1. rhombohedral Ti<sub>2</sub>Se<sub>3</sub> (space group R-3c): hybrid DFT (HSE06) frequency of the lowest Γ-point optical mode (negative values denote imaginary frequencies) 91.69 cm^-1
2. tetragonal ZnHg<sub>4</sub>S<sub>5</sub> (space group I-4m2), uniaxially strained by +1% along [100], zero transverse strain: Stillinger-Weber (force field) frequency of the lowest Γ-point optical mode (negative values denote imaginary frequencies) 32.31 cm^-1
3. hexagonal SnCu<sub>3</sub> (space group P6<sub>3</sub>/mmc), +3% biaxial (11-20) strain at constant perpendicular cell length: hybrid DFT (HSE06) frequency of the lowest Γ-point optical mode (negative values denote imaginary frequencies) 80.56 cm^-1
4. monoclinic Al<sub>4</sub>SbP<sub>3</sub> (space group P2<sub>1</sub>): hybrid DFT (HSE06) frequency of the lowest Γ-point optical mode (negative values denote imaginary frequencies) 84.53 cm^-1
5. HfZrW2Si4 (space group Pmmm): PET-OMat-S (machine-learned potential) frequency of the lowest Γ-point optical mode (negative values denote imaginary frequencies) -144.8 cm^-1
6. tetragonal Pd<sub>5</sub>NiV<sub>2</sub> (space group I4/mmm): DFT (PBEsol) frequency of the lowest Γ-point optical mode (negative values denote imaginary frequencies) 55.10 cm^-1
7. InAl2NP2 (space group I-4m2), +1.5% shear strain between [100] and [001]: DFT (PBEsol) frequency of the lowest Γ-point optical mode (negative values denote imaginary frequencies) 78.76 cm^-1, orientation-averaged phonon thermal conductivity at 300 K 12.81 W m⁻¹ K⁻¹, phonon thermal conductivity κ<sub>ph</sub> in the plane normal to c at 300 K 15.92 W m⁻¹ K⁻¹, isotopically pure lattice thermal conductivity κ<sub>pure</sub> at 300 K, averaged over x, y and z 12.83 W m⁻¹ K⁻¹
8. pyrochlore Sc<sub>2</sub>Si<sub>2</sub>O<sub>7</sub> (space group Fd-3m), P = 8 GPa: AM05 frequency of the lowest Γ-point optical mode (negative values denote imaginary frequencies) 55.10 cm^-1
9. AlB2-type VB<sub>2</sub> (space group P6/mmm), uniaxially strained by +3% along [0001], zero transverse strain: hybrid DFT (HSE06) frequency of the lowest Γ-point optical mode (negative values denote imaginary frequencies) 464.1 cm^-1
10. Bi4Sb2S3 (space group P-3m1), +0.75% biaxial strain in the (0001) plane: HSE06+D3 frequency of the lowest Γ-point optical mode (negative values denote imaginary frequencies) -64.86 cm^-1
11. 9R-ZnS (space group R3m): SG4 frequency of the lowest Γ-point optical mode (negative values denote imaginary frequencies) 57.07 cm^-1, mean clamped-ion dielectric constant 5.981, long-wavelength index of refraction (isotropic average) 2.446, signed birefringence (n<sub>ε</sub> − n<sub>ω</sub>) 0.016; vs observed: ZnS (cubic, F-43m): electronic permittivity 5.1 (298 K); ZnS (phase not stated): refractive index 2.356 (Ag-activated); ZnS (wurtzite, P63mc): size of the birefringence 0.004 (single crystal, at 1400 nm)
12. Na4BaBi2 (space group R-3m): SG4 frequency of the lowest Γ-point optical mode (negative values denote imaginary frequencies) 43.61 cm^-1
13. trigonal Zr<sub>3</sub>SSe<sub>5</sub> (space group P3m1), -1% equibiaxial strain in (0001): rVV10 frequency of the lowest Γ-point optical mode (negative values denote imaginary frequencies) 21.63 cm^-1
14. CdRhNiSn (space group F-43m): MACE-MPA-0 (machine-learned potential) frequency of the lowest Γ-point optical mode (negative values denote imaginary frequencies) 111.8 cm^-1
15. trigonal ZnBr<sub>2</sub> (space group P-3m1): PET-MAD-S 1.6+D3(BJ) (machine-learned potential) frequency of the lowest Γ-point optical mode (negative values denote imaginary frequencies) 80.64 cm^-1
16. tetragonal VNi<sub>2</sub>AgS<sub>4</sub> (space group P-42m): DFT (r2SCAN) frequency of the lowest Γ-point optical mode (negative values denote imaginary frequencies) 58.74 cm^-1
17. Sr2MnSnO6 (space group I4/m), +2.4% biaxial strain in the (001) plane: DFT (PBEsol) frequency of the lowest Γ-point optical mode (negative values denote imaginary frequencies) -98.57 cm^-1
18. orthorhombic K<sub>3</sub>F<sub>2</sub>Br (space group Immm), uniaxial strain ∥ [100]: +3%: DFT (r2SCAN) frequency of the lowest Γ-point optical mode (negative values denote imaginary frequencies) 48.48 cm^-1, mean clamped-ion dielectric constant 2.137, long-wavelength index of refraction (isotropic average) 1.462
19. Sc2AlIn (space group Fm-3m), on the lattice of Sc2ZnIn: HISS frequency of the lowest Γ-point optical mode (negative values denote imaginary frequencies) 179.5 cm^-1
20. tetragonal Al<sub>2</sub>GaScN<sub>4</sub> (space group P-42m): DFT (PBEsol) frequency of the lowest Γ-point optical mode (negative values denote imaginary frequencies) 206.7 cm^-1, mean clamped-ion dielectric constant 5.706, orientation-averaged phonon thermal conductivity at 300 K 65.29 W m⁻¹ K⁻¹, phonon thermal conductivity κ<sub>ph</sub> in the plane normal to c at 300 K 66.60 W m⁻¹ K⁻¹, c-axis lattice thermal conductivity at 300 K 62.66 W m⁻¹ K⁻¹, isotopically pure lattice thermal conductivity κ<sub>pure</sub> at 300 K, averaged over x, y and z 66.85 W m⁻¹ K⁻¹
21. BaY (space group Cmmm): hybrid DFT (HSE06) frequency of the lowest Γ-point optical mode (negative values denote imaginary frequencies) 18.70 cm^-1
22. tetragonal NiRhPrGeSb (space group P4/nmm): PET-OMat-S (machine-learned potential) frequency of the lowest Γ-point optical mode (negative values denote imaginary frequencies) 75.87 cm^-1
23. orthorhombic LuYRbF<sub>7</sub> (space group Amm2): DFT (r2SCAN) frequency of the lowest Γ-point optical mode (negative values denote imaginary frequencies) 54.12 cm^-1, mean clamped-ion dielectric constant 2.133, long-wavelength index of refraction (isotropic average) 1.461
24. monoclinic InTlNa<sub>2</sub>Br<sub>4</sub> (space group P2/m), uniaxially strained by +3% along [100], zero transverse strain: DFT (PBEsol) frequency of the lowest Γ-point optical mode (negative values denote imaginary frequencies) 29.94 cm^-1
25. monoclinic SiC (space group C2/m), uniaxial strain ∥ [100]: -2.4%: GFN1-xTB (tight binding) frequency of the lowest Γ-point optical mode (negative values denote imaginary frequencies) 205.0 cm^-1
26. tetragonal HgPtTi (space group P4/nmm), +1.2% shear, axes [100] and [001]: hybrid DFT (HSE06) frequency of the lowest Γ-point optical mode (negative values denote imaginary frequencies) 45.19 cm^-1
27. Sr2GeO4 (space group I4/mmm), +2% biaxial strain in the (001) plane: PBEsol+D3(BJ)-ATM frequency of the lowest Γ-point optical mode (negative values denote imaginary frequencies) 122.9 cm^-1, mean clamped-ion dielectric constant 4.103, long-wavelength index of refraction (isotropic average) 2.026, signed birefringence (n<sub>ε</sub> − n<sub>ω</sub>) -0.008
28. rhombohedral CdHg<sub>3</sub>Se<sub>2</sub>Te<sub>2</sub> (space group R3m), constrained to the Hg<sub>3</sub>ZnSe<sub>2</sub>Te<sub>2</sub> lattice: PET-MAD-S 1.6 (machine-learned potential) frequency of the lowest Γ-point optical mode (negative values denote imaginary frequencies) 13.68 cm^-1